compound & space group & case & method & remark & result & expt. \\
\hline
V$_{3}$S$_{4}$(110) surface & C2/m, No. 12 & S termination above V, S, V, S and V & r2SCAN meta-GGA & - & outward displacement of the outermost S atoms relative to the slab centre 0.06 angstrom & - \\
AgZn$_{2}$AlTe$_{4}$ & I-42m, No. 121 & - & HSE06 hybrid DFT & - & calculated direct gap E$_{g}$^dir 2.08 eV & - \\
Li$_{3}$NiCoMnO$_{6}$ & C2, No. 5 & - & HSE06+D3 & - & spin moment at the Ni site 1.67 μB; spin moment at the Mn site 2.62 μB & - \\
Ni2ZrSnO6 & R3 & - & r²SCAN+U & - & rigidity modulus 85.2 GPa; Young's modulus E 222 GPa; Poisson's ratio σ 0.31; mass density 6.27 g/cm3; modulus of hydrostatic compression 190 GPa; universal elastic anisotropy (A$_{U}$) 0.09 & - \\
NaRhF6 & R-3 & - & HSE06 hybrid DFT & - & largest on-site spin moment 1.364 μB & - \\
URu2Si2 & I4/mmm & - & r2SCAN meta-GGA & - & spontaneous magnetization 0.33 T; Fermi-level spin polarization 3 % & - \\
La$_{2}$Ir$_{4}$ZnSn$_{3}$ & P-4m2, No. 115 & - & r2SCAN meta-GGA & - & shortest Ir–Sn distance 2.61 angstrom; shortest Ir–Zn distance 2.63 angstrom; shortest La–Ir distance 3.35 angstrom & - \\
Pd$_{3}$Bi$_{2}$As$_{2}$ & P2$_{1}$/c, No. 14 & - & r2SCAN meta-GGA & - & V$_{zz}$ at the Bi nucleus 22.2 ×10²¹ V/m²; Bi quadrupolar asymmetry parameter η$_{Q}$ 0.45; magnitude of the Bi quadrupole coupling constant 227 MHz; highest nuclear quadrupole resonance frequency of bismuth 37.2 MHz; V$_{zz}$ at the As nucleus 12.0 ×10²¹ V/m²; As quadrupolar asymmetry parameter η$_{Q}$ 0.42 & - \\
HfMoN$_{2}$ & Pnma, No. 62 & - & r2SCAN meta-GGA & - & rigidity modulus 174 GPa; Young's modulus E 439 GPa & - \\
CsNaThO$_{3}$ & P2$_{1}$/m, No. 11 & - & HSE06 hybrid DFT & - & calculated band gap 4.30 eV & - \\
8H-Ba$_{2}$CrTaO$_{6}$ & - & - & r²SCAN+U & - & rms thermal displacement of Ba atoms parallel to c at 298 K 0.077 angstrom; rms vibrational amplitude of barium in a direction perpendicular to c at 298 K 0.073 angstrom; rms thermal displacement of Cr atoms parallel to c at 298 K 0.054 angstrom; rms vibrational amplitude of chromium in a direction perpendicular to c at 298 K 0.057 angstrom; rms thermal displacement of Ta atoms parallel to c at 298 K 0.050 angstrom; rms vibrational amplitude of tantalum in a direction perpendicular to c at 298 K 0.051 angstrom & - \\
VCo$_{3}$Te$_{4}$ & P-43m, No. 215 & - & DFT (PBEsol) & - & polycrystalline P-wave velocity 3.366 km/s; transverse acoustic velocity v$_{T}$ in polycrystalline form 1.639 km/s; Debye temperature Θ$_{D}$ from the average sound velocity 198.5 K & - \\
UCo2Ge2 & I4/mmm & - & r2SCAN meta-GGA & - & ε$_{2}$ at 0.5 eV excluding the intraband (Drude) term 23; ε$_{2}$ at 0.75 eV excluding the intraband (Drude) term 28; ε$_{2}$ at 1 eV excluding the intraband (Drude) term 27; ε$_{2}$ at 1.25 eV excluding the intraband (Drude) term 21; ε$_{2}$ at 1.5 eV excluding the intraband (Drude) term 19; ε$_{2}$ at 2 eV excluding the intraband (Drude) term 16 & - \\
IrCoNi$_{4}$Al$_{6}$ & I4mm, No. 107 & - & DFT-LDA & doubtful: it includes the strain energy of another functional's geometry & formation energy -0.74 eV atom⁻¹ & - \\
YAgZrS$_{4}$ & Imma, No. 74 & $\mathrm{Se_{S}}$ (next to 1 Ag, 2 Y and 1 Zr), substitution level 1/16 & r²SCAN+D3(BJ)-ATM & - & substitutional energy 0.52 eV & - \\
La$_{12}$AgAl$_{3}$ & P4/mmm, No. 123 & - & r2SCAN meta-GGA & - & spectral width of the hyperbolic regime 0.00 eV; absorptive part ε$_{2}$ of the interband dielectric function averaged from 800 to 2500 nm 48 & - \\
CaBi$_{2}$O$_{4}$ & C2/m, No. 12 & - & r²SCAN+rVV10 & - & shortest Bi–O distance 2.14 angstrom; shortest Ca–O distance 2.31 angstrom & - \\
Ca$_{5}$Ga$_{2}$Sb$_{6}$ & Pbam, No. 55 & - & r2SCAN meta-GGA & - & mass density 4.68 g/cm3; E$_{hull}$ (compound itself excluded from the hull) -11 meV atom⁻¹; energy of cohesion 3.33 eV atom⁻¹ & density = 4.7 g/cm³ (orthorhombic, from X-ray cell) \\
TiSn$_{2}$Se$_{6}$ & C2/m, No. 12 & - & rVV10 & - & lowest ω$_{opt}$(Γ) (< 0 if imaginary) -91.24 cm^-1 & - \\
Nb4O5 & I4/m & (130) surface & r2SCAN meta-GGA & - & electron work function 2.95 eV & - \\
chalcopyrite In$_{0.5}$Ga$_{0.5}$P & - & $\mathrm{In_{Ga}}$, defect formation energy minimized over growth conditions & r²SCAN with HSE06 band edges & - & defect formation energy at mid-gap 0.09 eV & - \\
bixbyite Y$_{2}$O$_{3}$ & - & oxygen diffusion via vacancies, q=+2 & r2SCAN meta-GGA & not checked against measurements & migration energy for a single jump over the third-shortest distance (3.12 Å) 0.55 eV & - \\
Ca2MnTaO6 & P21/m & (12-1) surface, ending in half a plane of O over half a plane of O and 2 O & r²SCAN+U & - & occupied surface-state level above the bulk VBM 0.19 eV; tensile surface stress τ averaged over in-plane directions 1.1 N/m & - \\
V$_{2}$FeNi & P4/mmm, No. 123 & - & r2SCAN meta-GGA & - & V$_{zz}$ at the Ni nucleus 0.08 ×10²¹ V/m²; Ni quadrupolar asymmetry parameter η$_{Q}$ 0.00; magnitude of the Ni quadrupole coupling constant 0.323 MHz; highest nuclear quadrupole resonance frequency of nickel 0.161 MHz & - \\
Tl$_{2}$CuPdF$_{6}$ & I4/mmm, No. 139 & - & r²SCAN+U & - & shortest Cu–F distance 1.93 angstrom; shortest Pd–F distance 2.15 angstrom; shortest Tl–F distance 2.91 angstrom & - \\
CsRbMnCl$_{4}$Br$_{2}$ & I-4m2, No. 119 & - & PET-OMat-S (machine-learned potential) & - & volume per atom 32.4 Å3/atom & - \\
SrAuZn$_{2}$Ge & I4mm, No. 107 & - & r2SCAN meta-GGA & - & 4d-projected local density of states at the Fermi level per eV per strontium atom 0.41; 5d-projected local density of states at the Fermi level per eV per gold atom 0.060; 3d-projected local density of states at the Fermi level per eV per zinc atom 0.007; 4s-projected local density of states at the Fermi level per eV per germanium atom 0.027; 4p-projected local density of states at the Fermi level per eV per germanium atom 0.32 & - \\
2H-TaSe$_{2}$ & - & $\mathrm{Hf_{Ta}}$, substitution level 1/8 & r2SCAN meta-GGA & doubtful: the cells may differ in a second way, such as a distortion that only some of them made, so their differences needn't come from the stated change & density of states within about 0.4 eV of the Fermi energy 0.507 states/eV per atom & - \\
GdCu2ScO2Se2 & P4mm & - & r2SCAN meta-GGA & - & occupation n_5d per Gd atom 1.4; occupied Gd 5d band center relative to the valence band maximum -4.63 eV; occupation n_4f per Gd atom 7.1; occupied Gd 4f band center relative to the valence band maximum -4.77 eV; occupation n_3d per Cu atom 9.8; occupied Cu 3d band center relative to the valence band maximum -2.17 eV & - \\
TaSeS2 & Pnma & - & r2SCAN meta-GGA & - & ε′(633 nm) 3.9; imaginary part of the dielectric function at 633 nm 5.0 & - \\
amorphous Ta2O5 & - & S on Ta's site, mean over sites & HSE06 hybrid DFT & this method missed its lab check; a learned potential made the glass; often inside a band & vertical charge transition level above the VBM, charge 0 to +1 0.11 eV; 0 → +1 charge transition level below the conduction band bottom, atoms fixed in the relaxed structure of charge state 0 4.78 eV & - \\
RbCoF3 & Pm-3m & - & r²SCAN+U & - & magnitude of the Co quadrupole coupling constant 94.3 MHz; highest nuclear quadrupole resonance frequency of cobalt 20.2 MHz; V$_{zz}$ at the F nucleus 9.57 ×10²¹ V/m²; F quadrupolar asymmetry parameter η$_{Q}$ 0.15 & - \\